Simulation summary

1. Zn2Sn2As3N (C2, #5), hydrogen interstitial defect: HSE06 (1+/0) level relative to the valence band maximum 0.28 eV, (1+/0) level's depth below the conduction band minimum 0.00 eV
2. LaPtGe3 (I4mm, #107): r2SCAN optical absorption per unit volume of a small spherical particle in water between 400 and 700 nm 11 μm²/μm³, optical absorption per unit volume of a small spherical particle in water between 700 and 1350 nm 4.1 μm²/μm³
3. RbYbHfF7 (Cmcm, #63): r2SCAN 4p orbital population per Rb atom (occupied states) 6.0, centre of gravity of the occupied Rb 4p states with respect to the Fermi energy -14.16 eV, 5d orbital population per Yb atom (occupied states) 0.6, centre of gravity of the occupied Yb 5d states with respect to the Fermi energy -9.44 eV, 4f orbital population per Yb atom (occupied states) 13.9, centre of gravity of the occupied Yb 4f states with respect to the Fermi energy -0.20 eV
4. SnSbBS4 (P21, #4): r2SCAN+rVV10 5s orbital population per Sn atom (occupied states) 1.8, normalized first moment of the occupied Sn 5s projected density of states about the VBM -5.12 eV, 5p orbital population per Sn atom (occupied states) 1.7, 5s orbital population per Sb atom (occupied states) 1.8, normalized first moment of the occupied Sb 5s projected density of states about the VBM -8.12 eV, 5p orbital population per Sb atom (occupied states) 2.4